First-principles data

1. HgZn3S2Se2 (space group #25): r²SCAN volume of the conventional unit cell 180.9 Å³, number of atoms in the cell 8